First-principles data

a (11-20)-oriented ordered Ga0.5Al0.5Sb surface in R3m was studied in band alignment in G0W0 (on r2SCAN's bands), where its surface ionisation energy by G0W0 equals 5.46 eV and its surface electron affinity by G0W0 at the most stable face equals 4.27 eV.